Simulation summary

NaCeP<sub>2</sub>Se<sub>6</sub> (P2<sub>1</sub>/c, monoclinic)
functional: r2SCAN+rVV10
Ce spin magnetic moment m<sub>s</sub>: 1.00 Bohr magnetons